At the CAM-B3LYP level, ScHg2AgSe4 (space group I-42m, tetragonal) shows a unit cell volume of 464.1 Å³ and a number of atoms in the cell of 16.